Computed values

Task: estimate the r2SCAN+rVV10 result for Cs₃Bi₅Cu₂S₁₀ (space group Pnnm).
Answer: electrons per atom (filled shells, Cs 5p) 6.0, band centre from the valence band top (filled shells, Cs 5p) -8.75 eV, electrons per atom (filled shells, Bi 6s) 2.0, band centre from the valence band top (filled shells, Bi 6s) -10.65 eV, electrons per atom (filled shells, Bi 6p) 2.2 and electrons per atom (filled shells, Cu 3d) 9.8

Task: estimate the r²SCAN result for La2Mg5Ag3 (space group Cmc21).
Answer: electrons per atom (filled shells, La 5d) 2.8, band centre from the Fermi level (filled shells, La 5d) -1.51 eV, electrons per atom (filled shells, La 4f) 0.1, band centre from the Fermi level (filled shells, La 4f) -1.17 eV, electrons per atom (filled shells, Ag 4d) 9.8 and band centre from the Fermi level (filled shells, Ag 4d) -5.22 eV

Task: estimate the r²SCAN result for La₂Mg₄IrPd (space group Amm2).
Answer: electrons per atom (filled shells, Pd 4d) 9.5 and band centre from the Fermi level (filled shells, Pd 4d) -3.39 eV

Q: What does r²SCAN give for Hf₆AuSb₂ (space group P6̄2m)?
A: The electrons per atom (filled shells, Sb 5p) is 3.6 and the band centre from the Fermi level (filled shells, Sb 5p) is -4.03 eV.

Q: What does r²SCAN give for Ag₅VS₄F₂ (space group Amm2)?
A: The electrons per atom (filled shells, Ag 4d) is 9.8, the band centre from the valence band top (filled shells, Ag 4d) is -2.99 eV, the electrons per atom (filled shells, V 3d) is 3.5, the band centre from the valence band top (filled shells, V 3d) is -2.64 eV, the electrons per atom (filled shells, S 3p) is 4.7 and the band centre from the valence band top (filled shells, S 3p) is -3.27 eV.

Q: What does r2SCAN+rVV10 give for C14H10ClN3S (space group P-1)?
A: The electrons per atom (filled shells, S 3p) is 4.4, the band centre from the valence band top (filled shells, S 3p) is -1.41 eV, the electrons per atom (filled shells, Cl 3p) is 5.1 and the band centre from the valence band top (filled shells, Cl 3p) is -3.53 eV.

Q: What does r²SCAN give for Y₅ZrZn₄ (space group P4/mmm)?
A: The electrons per atom (filled shells, Y 4d) is 2.4, the band centre from the Fermi level (filled shells, Y 4d) is -1.59 eV, the electrons per atom (filled shells, Zr 4d) is 3.1, the band centre from the Fermi level (filled shells, Zr 4d) is -0.89 eV, the electrons per atom (filled shells, Zn 3d) is 9.9 and the band centre from the Fermi level (filled shells, Zn 3d) is -7.20 eV.

Q: What does r²SCAN give for CuAuSn (space group I4/mmm)?
A: The electrons per atom (filled shells, Sn 5p) is 2.8 and the band centre from the Fermi level (filled shells, Sn 5p) is -3.63 eV.

Task: estimate the r²SCAN result for SrBeAsF (space group P4/nmm).
Answer: electrons per atom (filled shells, As 4s) 1.4, band centre from the valence band top (filled shells, As 4s) -10.42 eV, electrons per atom (filled shells, As 4p) 4.1, band centre from the valence band top (filled shells, As 4p) -2.48 eV, electrons per atom (filled shells, F 2p) 5.8 and band centre from the valence band top (filled shells, F 2p) -6.00 eV

Q: What does r²SCAN give for KTbCr₂O₈ (space group P2₁2₁2₁)?
A: The electrons per atom (filled shells, O 2p) is 4.7 and the band centre from the valence band top (filled shells, O 2p) is -2.00 eV.

Task: estimate the r²SCAN result for Zr₅In₄Al (space group P4/mmm).
Answer: electrons per atom (filled shells, Zr 4d) 3.1, band centre from the Fermi level (filled shells, Zr 4d) -1.60 eV, electrons per atom (filled shells, In 5s) 1.1, band centre from the Fermi level (filled shells, In 5s) -6.17 eV, electrons per atom (filled shells, In 5p) 2.3 and band centre from the Fermi level (filled shells, In 5p) -2.79 eV

Q: What does r²SCAN give for Li3La2CeS6 (space group C2/m)?
A: The electrons per atom (filled shells, La 5d) is 1.7, the electrons per atom (filled shells, La 4f) is 0.2, the band centre from the valence band top (filled shells, La 4f) is -2.64 eV, the electrons per atom (filled shells, Ce 5d) is 1.8, the electrons per atom (filled shells, Ce 4f) is 1.2 and the band centre from the valence band top (filled shells, Ce 4f) is -0.30 eV.

Task: estimate the r²SCAN result for Sm₂RuGe₂ (space group C2/m).
Answer: electrons per atom (filled shells, Ge 4p) 2.8 and band centre from the Fermi level (filled shells, Ge 4p) -2.75 eV

Task: estimate the r²SCAN result for SrPd₄Si₂ (space group P4₂/mnm).
Answer: electrons per atom (filled shells, Pd 4d) 9.3, band centre from the Fermi level (filled shells, Pd 4d) -3.44 eV, electrons per atom (filled shells, Si 3p) 2.9 and band centre from the Fermi level (filled shells, Si 3p) -3.62 eV

Task: estimate the r2SCAN+rVV10 result for Ba₈Rh₃Ag (space group R3̄m).
Answer: electrons per atom (filled shells, Ba 5p) 6.0, band centre from the Fermi level (filled shells, Ba 5p) -13.85 eV, electrons per atom (filled shells, Rh 4d) 9.1, band centre from the Fermi level (filled shells, Rh 4d) -1.55 eV, electrons per atom (filled shells, Ag 4d) 9.9 and band centre from the Fermi level (filled shells, Ag 4d) -5.20 eV

Task: estimate the r²SCAN result for BaAgIn₄ (space group Cmcm).
Answer: electrons per atom (filled shells, In 5p) 2.1 and band centre from the Fermi level (filled shells, In 5p) -2.68 eV